Rb6AuI5 [C2/m] was studied in r2SCAN+rVV10, where its volume equals 47.3 Å³ per atom.
tetragonal Bi2Sr8Te5 [I4/mmm, No. 139] was studied in r2SCAN+rVV10, where its volume equals 40.6 Å³ per atom.